Calculated properties

non-crystalline Y₄₀O₆₀, H at the O position (H(O)), arithmetic mean over sites, Fermi level at EV, with respect to molecular H₂ and molecular O₂ by HSE06 (remark: this method failed its lab check; a learned potential made the glass) -> formation energy (charge +1) 1.12 eV, formation energy (charge 0) 5.65 eV, formation energy (charge -1) 10.39 eV
non-crystalline Al₄₀O₆₀, Ti at the Al position (Ti(Al)), site mean, Fermi energy at the valence band edge Ev, reference phases: hexagonal ω titanium and face-centred cubic aluminum by r2SCAN (remark: the same calculation in HSE06 failed its lab check; a learned potential made the glass) -> formation energy (charge +1) -1.69 eV, formation energy (charge 0) 1.06 eV, formation energy (charge -1) 5.36 eV
non-crystalline Al₂₈.₅₇Mg₁₄.₂₉O₅₇.₁₄, W at the Al position (W(Al)), averaged over sites, EF = E_VBM, chemical potentials from bcc W and fcc Al by r2SCAN (remark: the same calculation in HSE06 failed its lab check; a learned potential made the glass) -> formation energy (charge +3) 0.07 eV, formation energy (charge +2) 1.23 eV, formation energy (charge +1) 3.39 eV, formation energy (charge 0) 6.38 eV, formation energy (charge -1) 10.24 eV
non-crystalline La₁₈.₁₈Si₁₈.₁₈O₆₃.₆₄, Cu at the Si position (Cu(Si)), site-mean value, Fermi energy at the valence band edge, chemical potentials set by face-centered cubic copper and by elemental silicon by r2SCAN (remark: the same calculation in HSE06 failed its lab check; a learned potential made the glass) -> formation energy (charge -1) 9.65 eV, formation energy (charge -2) 11.20 eV, formation energy (charge -3) 14.17 eV
a-InGaZnO (atomic ratio In:Ga:Zn:O = 14.3:14.3:14.3:57.1), fluorine in an interstitial position, mean over sites, Fermi level at the valence band's top, against F2 molecules by HSE06 (remark: this method failed its lab check; a learned potential made the glass; the carrier often lies away from the defect) -> formation energy (charge 0) -0.79 eV
amorphous Si4O5N2, interstitial O, mean over sites, Fermi level at the valence band's top, against O2 molecules by HSE06 (remark: this method failed its lab check in oxides; a learned potential made the glass; HSE06 spreads holes too much in silica; the carrier often lies away from the defect) -> formation energy (charge +1) -0.83 eV
non-crystalline La₁₈.₁₈Hf₁₈.₁₈O₆₃.₆₄, interstitial F atom (Fᵢ), mean across sites, Fermi energy at the valence band edge, with molecular F₂ as the reference state by r2SCAN (remark: the same calculation in HSE06 failed its lab check; a learned potential made the glass) -> formation energy (charge 0) -2.29 eV, formation energy (charge -1) -2.04 eV
amorphous Hf2Si2O5N2, Pt on Si's site, mean over sites, Fermi level at the valence band's top, against fcc Pt and Si by r2SCAN (remark: the same calculation in HSE06 failed its lab check in oxides; a learned potential made the glass) -> formation energy (charge +1) 7.17 eV, formation energy (charge 0) 7.83 eV, formation energy (charge -1) 9.02 eV, formation energy (charge -2) 10.62 eV, formation energy (charge -3) 12.92 eV